DFT results

BaS2O6 in R3 was studied in SCAN+rVV10, where its volume per atom equals 18.5 Å³/atom.